Au4ZrO4 (Immm) by r²SCAN -> total spin moment 0.00 μB/formula unit
Y3BO (C2/m) by GGA-PBEsol -> magnetic moment 0.00 μB per formula unit
CuAu-ordered CuAlSe2 by r²SCAN -> total magnetic moment per formula unit 0.00 μB
cesium platinum selenide CsPt2Se3 (R-3m) by r2SCAN+rVV10 -> total spin moment per formula unit 0.00 μB
MgFe2O4 (Fd-3m) by r2SCAN+U -> total magnetic moment 0.00 μB/formula unit
iron nickel boride FeNiB2 (Amm2) by r²SCAN (remark: other calculations of this phase find no net moment) -> total spin moment per formula unit 1.50 μB
CsGdSeS (P2/m) by r²SCAN (remark: another spin order may be lower) -> magnetic moment 7.0 μB per formula unit
InAsSe (Pnma) by r²SCAN -> M_tot 0.00 μB per formula unit
strontium titanium oxide SrTi3O4 (P-1) by r2SCAN+U -> magnetic moment per formula unit 0.00 μB
Ta3Nb4B2C6 (R-3m) by r²SCAN -> net moment per formula unit 0.00 μB
CaMnSi (P4/nmm) by GGA-PBE (remark: other calculations of this phase find no net moment) -> magnetic moment 1.96 μB/formula unit
potassium palladium manganese oxide K3PdMnO4 (Cmcm) by r²SCAN -> magnetic moment 0.00 μB per formula unit
Ir2NiO6 (P42/mnm) by r²SCAN -> net moment 1.66 μB/formula unit
ytterbium iridium oxide Yb6IrO12 (R-3) by r²SCAN -> M_tot 9.00 μB per formula unit
stannite Cu2HgSnS4 by r²SCAN -> magnetic moment per formula unit 0.00 μB
C10H12Cl2CuN4O2 (P-1) by GGA-PBEsol (remark: other calculations of this phase find no net moment) -> total magnetic moment 1.00 μB/formula unit